cubic PdAgZnCd in F4̄3m
functional: HSE06
volume of the conventional unit cell (Z = 4): 266.1 Å³
volume per atom: 16.63 Å³

monoclinic CdHgZn₂Se₄ in Cm
functional: PBEsol
volume of the conventional unit cell: 404.2 Å³
number of atoms in the cell: 16

rhombohedral Tl₂O (thallium(I) oxide) in R3̄m
functional: PBE+D3(BJ)
volume of the conventional unit cell (hexagonal axes, Z = 6): 414.9 Å³

rhombohedral SnCO₄ in R3̄m
functional: r2SCAN
volume of the conventional unit cell (hexagonal axes): 646.9 Å³
number of atoms in the cell: 36

trigonal Mn₂Al₂Si in P3̄m1
functional: HSE06
remark: doubtful
volume of the conventional unit cell (5 atoms): 78.96 Å³

orthorhombic Ag₂SbS₃ in Immm
functional: r2SCAN
volume of the conventional unit cell: 239.0 Å³
number of formula units Z: 2

monoclinic MgSnSiO₅ in Cc
functional: r2SCAN
volume of the conventional unit cell (32 atoms): 379.4 Å³

triclinic FeMoO₄ (iron(II) molybdate) in P1̄
functional: r²SCAN+U
volume of the conventional unit cell: 134.5 Å³
number of formula units Z: 2
volume per atom: 11.21 Å³